First-principles data

Within DFT (r2SCAN), Sc6Al4B9 in P-3m1, trigonal is found to have a cell volume V of 467.0 Å³ and a number of atoms in the cell of 38.
Within DFT (r2SCAN), BaCuAsS3 in Pbam, orthorhombic is found to have a volume of the unit cell of 1189 Å³ and a number of formula units Z of 8.
Mn2Pd2ZnAl in P4/mmm, tetragonal was studied in DFT (r2SCAN), where its conventional cell volume equals 87.36 Å³, its number of atoms in the cell equals 6 and its volume per atom equals 14.56 Å³.
ordered Hf0.5Zr0.5NbGe in I4mm, tetragonal was studied in DFT (LDA), where its volume of the conventional unit cell (12 atoms) equals 210.2 Å³.
ordered PbS0.8Se0.2 in R-3m, rhombohedral was studied in PET-MAD-S 1.6 (machine-learned potential), where its volume of the unit cell (hexagonal axes) equals 819.4 Å³, its number of atoms in the cell equals 30 and its volume per atom equals 27.31 Å³.
Zn3ScMo2O8 in P-1, triclinic was studied in r²SCAN+U, where its volume of the unit cell (14 atoms) equals 162.7 Å³ and its volume per atom equals 11.62 Å³.
Within DFT (r2SCAN), Sn5C3 in Cm, monoclinic is found to have a unit cell volume (16 atoms) of 326.2 Å³.
Within r²SCAN+U, Lu6CoV5O24 in F222, orthorhombic is found to have a volume of the conventional unit cell of 1833 Å³ and a number of formula units Z of 4.
SrMg5O6 in C2/m, monoclinic was studied in DFT (PBEsol), where its cell volume (Z = 2) equals 257.0 Å³.
Sc2Cu in I4/mcm, tetragonal was studied in DFT (PBE), where its unit cell volume (12 atoms) equals 243.7 Å³.
Sr2SnBi4 in P-4m2 was studied in r²SCAN+rVV10, where its unit-cell volume equals 240.4 Å³ and its number of formula units Z equals 1.
Hg2ZnS3 in Cc was studied in r²SCAN+rVV10, where its conventional cell volume (Z = 4) equals 557.8 Å³.
t-ZrO2 was studied in DFT (PBE), where its unit cell volume (Z = 2) equals 69.30 Å³.
Within r²SCAN+rVV10, VMo7S16 in P-6m2, hexagonal is found to have a unit cell volume (24 atoms) of 428.9 Å³ and a volume per atom of 17.87 Å³.
Within PBE+D3(BJ), Ti2AsPCl2 in Pm, monoclinic is found to have a unit-cell volume of 119.2 Å³ and a number of formula units Z of 1.
TiCuAl in P3m1, trigonal was studied in DFT (PBE), where its unit cell volume (Z = 1) equals 45.10 Å³ and its volume per atom equals 15.03 Å³.
Within DFT (r2SCAN), Co6Ga5Ge3 in R3m, rhombohedral is found to have a unit-cell volume (hexagonal axes) of 534.2 Å³ and a number of atoms in the cell of 42.
Within DFT (r2SCAN), SrCaRhH5 in P4/nmm, tetragonal is found to have a conventional cell volume of 203.4 Å³, a number of formula units Z of 2 and a volume per atom of 12.71 Å³.
VCr3Fe10 in Amm2 was studied in DFT (r2SCAN) (remark: doubtful), where its cell volume (Z = 2) equals 333.1 Å³ and its volume per atom equals 11.90 Å³.
PrPd2As2 in I4/mmm, tetragonal was studied in DFT (PBEsol), where its unit cell volume (Z = 2) equals 187.7 Å³ and its volume per atom equals 18.77 Å³.
Within hybrid DFT (HSE06), SrHgF2 in R-3m is found to have a unit cell volume (hexagonal axes, Z = 3) of 368.9 Å³.
RuIn3 in P42/mnm, tetragonal was studied in MACE-MPA-0+D3(BJ) (machine-learned potential), where its volume of the conventional unit cell equals 352.9 Å³ and its number of atoms in the cell equals 16.
LaZn2GeC in Cmcm, orthorhombic was studied in PET-OMAD-S (machine-learned potential), where its unit cell volume equals 340.3 Å³, its number of formula units Z equals 4 and its volume per atom equals 17.01 Å³.
ZrGe in F-43m, cubic was studied in SCAN, where its cell volume (8 atoms) equals 228.1 Å³.
Mg2Cd3Te5 in R3m, rhombohedral was studied in SevenNet-0 (machine-learned potential), where its unit cell volume (hexagonal axes) equals 1067 Å³ and its number of formula units Z equals 3.
Within r²SCAN+rVV10, Li2In3GaAs2Te2Se2 in P-4m2, tetragonal is found to have a conventional cell volume of 331.2 Å³ and a number of formula units Z of 1.
Mg3ZrN in P3m1, trigonal was studied in r²SCAN+rVV10, where its volume of the conventional unit cell equals 183.0 Å³, its number of formula units Z equals 2 and its volume per atom equals 18.30 Å³.
Zn6SeTe5 in P1, triclinic was studied in Stillinger-Weber (force field), where its unit cell volume equals 328.3 Å³ and its number of formula units Z equals 1.
Within DFT (PBEsol), Sr2Ga2Ge in C2/m, monoclinic is found to have a unit cell volume of 526.3 Å³, a number of formula units Z of 4 and a volume per atom of 26.32 Å³.
Within PET-OMat-S (machine-learned potential), MnFeCo in I4mm is found to have a cell volume V of 68.99 Å³ and a number of formula units Z of 2.
Within r²SCAN+rVV10, C14H17ClN2O3 in P-1 is found to have a unit cell volume (Z = 2) of 674.9 Å³.
N2Se3O2 in C2/c, monoclinic was studied in r²SCAN+D3(BJ), where its cell volume equals 506.5 Å³ and its number of atoms in the cell equals 28.